rhombohedral (H₃O)NaH₃IO₆ (R3, no. 146)
functional: r2SCAN+rVV10
density: 3.34 g/cm³
cohesive energy: 3.41 eV/atom
measured: density 3.22 g/cm³

rhombohedral iron ruthenium silicide (Fe₃RuSi₄) (R3, no. 146)
functional: r2SCAN meta-GGA
magnetic moment: 0.5 μB/atom

Al2CrO4 (I41/amd), double counting: following, kelvin: 600
functional: PBEsol+DMFT at 600 K, paramagnetic
gap of the paramagnet by DMFT: 2.5 eV
paramagnet's largest lasting local moment along one axis by DMFT: 3.9 μB
largest instantaneous local moment along one axis by DMFT: 3.92 μB

hexagonal chromium monophosphide (P6̄m2, no. 187)
functional: r2SCAN meta-GGA
density: 5.70 g/cm³
energy above competing phases: 180 meV/atom
cohesive energy: 3.83 eV/atom
states at Fermi level: 0.47 per eV per atom
measured: CrP (Pnma): density 5.5 g/cm³ (single crystal, 300 K, electrolytic crystals, specific gravity)

Y2C (R-3m)
functional: DFT (PBE)
resistivity times mean free path, ρλ (in the basal plane): 14.35 10⁻¹⁶ Ω m²
resistivity times mean free path, ρλ (along c): 33.20 10⁻¹⁶ Ω m²

tetragonal beryllium manganese oxide (BeMnO₂) (I4̄2d, no. 122)
functional: r2SCAN meta-GGA
formation energy: -2.4 eV/atom

bismuth(III) telluride, isolated sheet
functional: RPBE+D3
electron affinity: 4.2 eV

monoclinic lithium manganese phosphide (Li₇Mn₃P₅) (C2, no. 5)
functional: r2SCAN meta-GGA
largest atomic moment: 3.92 μB
magnetisation: 0.62 T
size of the spin polarisation at Fermi level: 100 %
lead of parallel spins over the best other order: 10 meV per magnetic atom

Ni Σ5(310) GB + Bi
functional: DFT (PBE)
boundary energy: -0.117 J/m²
segregation energy: -1.70 eV per solute
embrittling potency: 1.78 eV per solute
segregation energy of the least bound solute: -1.70 eV

rhombohedral rubidium ruthenium niobium oxide (Rb₂RuNbO₆) (R3̄, no. 148)
functional: r2SCAN meta-GGA
magnetic moment: 0.0 μB/atom

orthorhombic cesium platinum iodide (Cs₄PtI₂) (Pbam, no. 55)
functional: DFT (PBE)
calculated band gap: 1.7 eV

rhombohedral ordered Mg₀.₅Zn₀.₅Se (R3m, no. 160)
functional: DFT-LDA
lowest optical phonon at the zone centre (negative if imaginary): 51.35 cm⁻¹

orthorhombic BiIBrCl (Pnma, no. 62)
functional: r2SCAN+D3
magnetic moment: 0.0 μB/atom

monoclinic Ba₂CuO₂Br₂ (P2₁/m, no. 11)
functional: r2SCAN+rVV10
density: 4.63 g/cm³
cohesive energy: 4.58 eV/atom

Ho(NO3)3 (P21/c)
functional: r2SCAN+D4
static dielectric constant: 5

NaSbBr2F4 (P42/m)
functional: r2SCAN, of the electrons alone, at long wavelengths
refractive index: 1.562
birefringence: 0.150